Fr₂TlZrOF₅ (I4mm, No. 107) by r2SCAN + spin-orbit coupling → SOC-induced valence-band spin splitting 1 meV, conduction-band spin splitting 50 meV